tetragonal CuLiCl2 (P4/mmm) by PET-OMat-S (machine-learned potential) => volume of the conventional unit cell 67.41 Å³, number of formula units Z 1
Sc3AlGe (Pm-3m) by DFT (PBE) => unit cell volume (Z = 1) 126.2 Å³
tetragonal Ag8Au (I4/mmm) by PET-OMAD-S (machine-learned potential) => unit cell volume 299.3 Å³, number of formula units Z 2, volume per atom 16.63 Å³
AuSbAs (P3m1) by rev-vdW-DF2 => cell volume (Z = 1) 68.54 Å³
monoclinic MgNaRbO2 (C2/c) by r2SCAN meta-GGA => conventional cell volume 316.3 Å³, number of atoms in the cell 20
rhombohedral In2SeS (R3m) by MACE-MPA-0+D3(BJ) (machine-learned potential) => unit-cell volume (hexagonal axes) 344.2 Å³, number of formula units Z 3
Sr2MgSO6 (Fm-3m) by SevenNet-0 (machine-learned potential) => volume of the unit cell (Z = 4) 451.2 Å³
monoclinic SnPbSr2O6 (P2_1/c) by HSE06 hybrid DFT => cell volume (20 atoms) 277.4 Å³
Rb2SBr4 (I4/mmm) by HSE06 hybrid DFT => unit cell volume 548.5 Å³, number of formula units Z 2, volume per atom 39.18 Å³
orthorhombic Zr2LiN3 (Cmcm) by HSE06 hybrid DFT => unit cell volume 329.0 Å³, number of formula units Z 4
rhombohedral In5P2AsN2 (R3m) by r2SCAN meta-GGA => unit cell volume (hexagonal axes) 656.8 Å³, number of formula units Z 3, volume per atom 21.89 Å³
monoclinic ReHgO4 (P2_1/c) by r²SCAN+rVV10 => cell volume V 392.9 Å³, number of formula units Z 4
rhombohedral Nb2TaSe3 (R32) by DFT (PBEsol) => volume of the conventional unit cell (hexagonal axes) 310.4 Å³, number of formula units Z 3, volume per atom 17.24 Å³
orthorhombic SnInAg (Ima2) by r2SCAN meta-GGA => conventional cell volume 275.9 Å³, number of atoms in the cell 12, volume per atom 22.99 Å³
Li2ZrS3 (C2/m) by r2SCAN meta-GGA => volume of the conventional unit cell (24 atoms) 432.7 Å³
monoclinic SnCd4STe2Se2 (C2/m) by SevenNet-0 (machine-learned potential) => conventional cell volume (20 atoms) 528.6 Å³
HfV3C2As2 (P3m1) by r2SCAN meta-GGA => conventional cell volume 101.8 Å³, number of atoms in the cell 8
tetragonal GaHgPt (P4/nmm) by r2SCAN meta-GGA => unit cell volume 118.6 Å³, number of formula units Z 2, volume per atom 19.77 Å³
trigonal SnPdAuIn (P3m1) by DFT (PBEsol) => unit cell volume (Z = 1) 83.11 Å³
rhombohedral Ge3Pb6C (R3m) by r2SCAN meta-GGA => cell volume V (hexagonal axes) 936.8 Å³, number of formula units Z 3
cubic NbFeBa2O6 (Fm-3m) by PET-OMat-S (machine-learned potential) (remark: not the ground state) => unit cell volume (Z = 4) 554.8 Å³
Ba3SnS4 (Pm-3m) by MACE-MPA-0 (machine-learned potential) => unit cell volume 253.6 Å³, number of atoms in the cell 8
trigonal WReS3Se (P3m1) by r²SCAN+D3(BJ) => unit cell volume (12 atoms) 223.3 Å³
Na4MgSi2Se6 (C2) by r2SCAN meta-GGA => unit-cell volume (Z = 2) 609.4 Å³